Ba8V7O22 (R-3m) by r²SCAN => unit cell volume (hexagonal axes, Z = 3) 1661 Å³